Calculated properties

Compound; Symmetry; System; Theory; Remark; Result
orthorhombic FeB; Cmcm; -; HSE06; doubtful; min. optical phonon freq. at Γ (imag. as negative) 201.0 1/cm
orthorhombic CuSi2P3; Imm2; ε_biax = -2% in the (100) plane; PBEsol; -; "min. optical phonon freq. at Γ (imag. as negative) 81.83 1/cm; lattice thermal conductivity at 300 K, averaged over x, y and z 27.02 W/(m K); directionally averaged lattice thermal conductivity at 300 K without isotope scattering 27.50 W/(m K)"
monoclinic Cu4SiGeTe6; Cm; -; r2SCAN; -; min. optical phonon freq. at Γ (imag. as negative) 43.17 1/cm
tetragonal Al5P2AsN2; I-4m2; -; HISS; -; min. optical phonon freq. at Γ (imag. as negative) 90.49 1/cm
trigonal Hf3VAl2C2; P3m1; -; r2SCAN; -; min. optical phonon freq. at Γ (imag. as negative) 62.02 1/cm
Ge2Si3C2; R3m; -; PBEsol; -; min. optical phonon freq. at Γ (imag. as negative) 43.08 1/cm
rhombohedral MgZn4Te5; R-3m; -; SevenNet-0 (machine-learned potential); -; min. optical phonon freq. at Γ (imag. as negative) -30.32 1/cm
α-PbO2-type GeO2; -; -; rigid-ion Morse (force field); -; min. optical phonon freq. at Γ (imag. as negative) 195.9 1/cm
monoclinic SnMo2S5Se; Cm; -; rVV10; -; min. optical phonon freq. at Γ (imag. as negative) 73.19 1/cm
tetragonal Mg2CdZnTe4; P-4m2; ε_biax = +1% in the (110) plane; PBEsol; -; "min. optical phonon freq. at Γ (imag. as negative) 34.27 1/cm; ⟨ε_∞⟩ 7.174; polarization-averaged long-wavelength refractive index 2.678"
HfZrRh2Sb2; R3m; -; PET-MAD-S 1.6+D3(BJ) (machine-learned potential); -; min. optical phonon freq. at Γ (imag. as negative) 87.24 1/cm
rhombohedral In3AlAs4; R3m; uniaxially strained by +2.4% along [11-20], zero transverse strain; PET-OMat-S+D3(BJ) (machine-learned potential); -; min. optical phonon freq. at Γ (imag. as negative) 35.74 1/cm
cubic ZrNi4Au; F-43m; -; PET-OMat-S (machine-learned potential); -; min. optical phonon freq. at Γ (imag. as negative) 119.0 1/cm
tetragonal MgSc2Fe; P4/mmm; ε_biax = +1% in the (001) plane; HSE06; -; min. optical phonon freq. at Γ (imag. as negative) 160.9 1/cm
cubic TiTaWGa; F-43m; -; PET-MAD-S 1.6 (machine-learned potential); -; min. optical phonon freq. at Γ (imag. as negative) 137.9 1/cm
Ti2AlC; R-3m; -1% biaxial strain in the (11-20) plane; r2SCAN; -; min. optical phonon freq. at Γ (imag. as negative) 188.0 1/cm